{"compound": "Sc2Pd3Sn", "space_group": "P-3m1", "system": "V_Pd⁰, Pd-rich", "method": "r²SCAN", "E_form [eV]": 0.95}
{"compound": "Ni3P", "space_group": "Pnma", "system": "neutral Ni vacancy, site 8d at 0.17 0.06 0.62, Ni-rich", "method": "r²SCAN", "E_form [eV]": 0.69}
{"compound": "TiNbW2Al12", "space_group": "Pmmm", "system": "V_Al⁰ (site 1 of 6), 32-atom cell, from the pure elements", "method": "HSE", "remark": "doubtful: it includes the strain energy of another functional's geometry", "E_form [eV]": 0.79}
{"compound": "Sr2MgPoO6", "space_group": "C2/m", "system": "V_O⁰ (3-fold site), 30-atom cell, from the pure elements", "method": "WC", "remark": "doubtful: it includes the strain energy of another functional's geometry", "E_form [eV]": 1.40}
{"compound": "FeCo2B", "space_group": "Pnma", "system": "V_Fe⁰, Fe-rich", "method": "r²SCAN", "E_form [eV]": 1.76}
{"compound": "BaGaAl", "space_group": "P4/nmm", "system": "V_Ga⁰, 24-atom cell, from the pure elements", "method": "PET-MAD-S 1.6 (machine-learned potential)", "E_form [eV]": 1.90}
{"compound": "Ag5CuSn2", "space_group": "Fmm2", "system": "V_Ag⁰ (site 2 of 5), 32-atom cell, from the pure elements", "method": "vdW-DF", "remark": "doubtful: it includes the strain energy of another functional's geometry", "E_form [eV]": 0.12}
{"compound": "Mo2NiAl9", "space_group": "P1", "system": "Al_Mo⁰ (next to 9 Al and 3 Ni), 36-atom cell, from the pure elements", "method": "SevenNet-l3i5 (machine-learned potential)", "E_form [eV]": 0.83}
{"compound": "CoIn8", "space_group": "P31m", "system": "V_In⁰ (next to 2 Co and 8 In), 27-atom cell, In-rich", "method": "r²SCAN+rVV10", "E_form [eV]": 1.00}
{"compound": "SrAu4Sn", "space_group": "F-43m", "system": "Au_Sn⁰, 24-atom cell, from the pure elements", "method": "GGA-PBEsol", "remark": "doubtful", "E_form [eV]": 0.24}
{"compound": "CrIrPt2", "space_group": "P4/mmm", "system": "neutral Ir-on-Cr antisite, 32-atom cell, from the pure elements", "method": "r²SCAN", "remark": "doubtful: it includes the strain energy of another functional's geometry", "E_form [eV]": 1.95}
{"compound": "MgZnO2", "space_group": "Pmc21", "system": "neutral O vacancy, O-rich", "method": "r²SCAN", "E_form [eV]": 5.14}
{"compound": "BaAl4O7", "space_group": "Pnma", "system": "V_Ba⁰, Ba-rich", "method": "r²SCAN", "E_form [eV]": 11.09}
{"compound": "Ti4MoSi3", "space_group": "Cmmm", "system": "Ti_Mo⁰, 32-atom cell, from the pure elements", "method": "r²SCAN+D3(BJ)", "E_form [eV]": -0.11}
{"compound": "Ni2HfGe2", "space_group": "I4/mmm", "system": "neutral Ge-on-Ni antisite, 25-atom cell, from the pure elements", "method": "GGA-PBEsol", "E_form [eV]": 2.13}
{"compound": "CuZn2AlSe4", "space_group": "I-42m", "system": "V_Se⁰, Se-rich", "method": "r²SCAN", "E_form [eV]": 3.71}